[PBEsol+DMFT] As4NbTe4V3 in C2, No. 5: Sommerfeld coefficient = 81.24 mJ/(mol K²)
[r²SCAN+rVV10] S6Sb3Y in P21/m, No. 11: isochoric molar heat capacity at 50 K = 72 J/(mol K), isochoric molar heat capacity at 100 K = 148 J/(mol K), isochoric molar heat capacity at 200 K = 212 J/(mol K), isochoric molar heat capacity at 298 K = 231 J/(mol K), isochoric molar heat capacity at 600 K = 245 J/(mol K), isochoric molar heat capacity at 1000 K = 248 J/(mol K)
[r²SCAN] PdPtGe in P-62m: energy above the convex hull = 0.0 meV/atom, energy of cohesion = 5.05 eV atom⁻¹, total density of states (TDOS) at E_F = 0.19 per eV per atom, bare Sommerfeld coefficient = 1.35 mJ/(mol K²), D_calc = 13.5 g cm⁻³, ΔH_f (incl. SOC) = -0.472 eV atom⁻¹
[r²SCAN] Na4SiO4 (tetrasodium orthosilicate) in P-1, No. 2: vib. entropy (50 K) = 9.0 J/(mol K), vib. entropy (100 K) = 43.2 J/(mol K), vib. entropy (200 K) = 121.5 J/(mol K), vib. entropy (298 K) = 184.5 J/(mol K), vib. entropy (600 K) = 319.5 J/(mol K), vib. entropy (1000 K) = 428.4 J/(mol K) [measured: standard entropy 46.8 cal/(mol K) (298 K)]
[PET-OMAD-S (machine-learned potential)] PtO (platinum monoxide) in P42/mmc, No. 131: min. optical phonon freq. at Γ (imag. as negative) = 139.6 1/cm, mean coefficient of linear thermal expansion at T = 300 K = 5.379 ppm/K, linear thermal expansion coefficient perpendicular to the c axis at 300 K = 6.219 ppm/K, linear thermal expansion coefficient parallel to the c axis at 300 K = 3.699 ppm/K, average Grüneisen parameter at 300 K = 1.225, C_p(300 K) = 38.30 J/(mol K)
[PBEsol+DMFT] Fe4GaIr2Ru2Ti4Zn3 in Fmm2, No. 42, at 4 GPa: Sommerfeld coefficient = 115.36 mJ/(mol K²)
[PBEsol+DMFT] CoMn4Ti5 in P4/mmm, No. 123: Sommerfeld coefficient = 34.39 mJ/(mol K²)
[r²SCAN] MnNiTe in F-43m, No. 216: energy above the convex hull = 80 meV/atom, energy of cohesion = 3.71 eV atom⁻¹, total density of states (TDOS) at E_F = 0.03 per eV per atom, bare Sommerfeld coefficient = 0.24 mJ/(mol K²), D_calc = 7.45 g cm⁻³, ΔH_f (incl. SOC) = -0.316 eV atom⁻¹
[r²SCAN] HfZr4N4 in I4/m: energy above the convex hull = 27 meV/atom, energy of cohesion = 7.11 eV atom⁻¹, total density of states (TDOS) at E_F = 0.45 per eV per atom, bare Sommerfeld coefficient = 9.54 mJ/(mol K²), D_calc = 8.29 g cm⁻³, ΔH_f (incl. SOC) = -1.743 eV atom⁻¹
[r²SCAN] CuGa3Sc2 in Fmmm, No. 69: energy above the convex hull = 27 meV/atom, energy of cohesion = 4.01 eV atom⁻¹, total density of states (TDOS) at E_F = 0.60 per eV per atom, bare Sommerfeld coefficient = 8.52 mJ/(mol K²), D_calc = 5.90 g cm⁻³
[self-consistent phonons (a learned potential corrected by r²SCAN, on DFT's structure as the potential relaxed it when warm)] Lu3S2Se in P-3m1, No. 164, temperature: 300: SCPH vibrational entropy S_vib at 300 K (r2SCAN-corrected potential) = 218.4 J/(mol K), dynamical stabilization temperature (SCPH, r2SCAN-corrected potential) = 0.0 K, lattice anharmonicity σ at 300 K (SCPH with an r²SCAN-corrected force field, zero-point effects omitted) = 0.23
[PBEsol+DMFT] Al3Ni5 in P3m1, No. 156: Sommerfeld coefficient = 45.976 mJ/(mol K²)